At the r2SCAN+rVV10 level, trigonal CaAg2(CO3)2 (P-3) (remark: elastically unstable) shows an elastic tensor component C11 of 134 GPa, an elastic tensor component C12 of 74.9 GPa, an elastic tensor component C13 of 32.9 GPa, an elastic tensor component C33 of 47.2 GPa, an elastic tensor component C44 of -10.4 GPa and an elastic tensor component C14 of -5.3 GPa.